DFT results

We ran r2SCAN+rVV10 on C18H16 (space group P21/c) and found that its electron effective mass is 2.10 m_e. We ran TASK on Ga4SnSb2Te (space group I-42m) and found that its electron effective mass is 0.04 m_e. We ran r2SCAN+rVV10 on Ruddlesden-Popper Ba3Zr2S7 (space group I4/mmm) and found that its electron effective mass is 0.30 m_e. We ran HSE06 + SOC on black phosphorus and found that its electron effective mass is 0.22 m_e. When it is measured, the electron mass is 0.362 m_e (black phosphorus, single crystal, cyclotron mass, field perpendicular to ab plane, 1.3-3.2 meV, cyclotron resonance). We ran r2SCAN+rVV10 on C12H11NO7 (space group P-1) and found that its electron effective mass is 13.00 m_e. When Sr2Co(BO3)2 (space group C2/m) is calculated with r2SCAN+U, the electron effective mass is 35.00 m_e. When IBr3 (space group P-1) (at 3 GPa) is calculated with r2SCAN+D3(BJ) (remark: doubtful), the electron effective mass is 0.28 m_e. We ran r²SCAN on K3CrO3F3 (space group R3) and found that its electron effective mass is 5.90 m_e. We ran HSE06 on H4MnAs3NS6 (space group R3) (+2.25% biaxial strain in the (0001) plane) and found that its electron effective mass is 0.96 m_e. We ran optB88-vdW on AcScSeO6 (space group P312) and found that its electron effective mass is 0.57 m_e. We ran r2SCAN+U on Li7Co3Mn2O12 (space group C2/m) and found that its electron effective mass is 6.60 m_e. We ran r2SCAN+D3(BJ) on CaClI (space group C2/m) (remark: doubtful) and found that its electron effective mass is 0.81 m_e.